DFT results

EuGd2Te4 (space group P2/m) by Boltzmann equation in the hybrid HSE06 (remark: without scattering by spins) -> ratio of maximum to minimum directional lattice thermal conductivity at 300 K from the Boltzmann transport equation with HSE06 1.74, κ$_{L}$ along the lowest-κ$_{L}$ direction (HSE06, 300 K) 1.72 W/(m·K), average κ$_{L}$ at 300 K (HSE06, BTE) 2.47 W/(m·K)
MgCoO$_{2}$ (space group P2$_{1}$/m, No. 11) by Boltzmann equation in the hybrid HSE06 (remark: without scattering by spins) -> ratio of maximum to minimum directional lattice thermal conductivity at 300 K from the Boltzmann transport equation with HSE06 1.53, phonon thermal conductivity κ$_{ph}$ in the direction where it is lowest, from the Boltzmann equation with HSE06 at 300 K 12.16 W/(m·K), κ$_{l}$,avg (HSE06, T = 300 K) 15.23 W/(m·K)
Sr$_{2}$TaVO$_{6}$ (space group I4/m, No. 87) by Boltzmann equation in the hybrid HSE06 (remark: without scattering by spins) -> ratio of maximum to minimum directional lattice thermal conductivity at 300 K from the Boltzmann transport equation with HSE06 1.23, phonon thermal conductivity κ$_{ph}$ in the direction where it is lowest, from the Boltzmann equation with HSE06 at 300 K 4.31 W/(m·K), κ$_{l}$,avg (HSE06, T = 300 K) 4.64 W/(m·K)
Y$_{4}$Ga$_{2}$O (space group P2$_{1}$/m, No. 11) by Boltzmann equation in the hybrid HSE06 (remark: without scattering by electrons; metallic, and in good metals electrons carry most of the heat; the lattice part leaves out scattering by electrons, so may be too high) -> ratio of maximum to minimum directional lattice thermal conductivity at 300 K from the Boltzmann transport equation with HSE06 1.50, κ$_{L}$ along the lowest-κ$_{L}$ direction (HSE06, 300 K) 2.26 W/(m·K), average κ$_{L}$ at 300 K (HSE06, BTE) 2.74 W/(m·K)
Mn$_{5}$O$_{8}$ (space group C2/m, No. 12) by Boltzmann equation in the hybrid HSE06 (remark: without scattering by spins) -> ratio of maximum to minimum directional lattice thermal conductivity at 300 K from the Boltzmann transport equation with HSE06 1.79, phonon thermal conductivity κ$_{ph}$ in the direction where it is lowest, from the Boltzmann equation with HSE06 at 300 K 9.50 W/(m·K), average κ$_{L}$ at 300 K (HSE06, BTE) 13.86 W/(m·K), κ$_{l}$,avg (HSE06, T = 300 K, grain size 50 nm) 6.8 W/(m·K)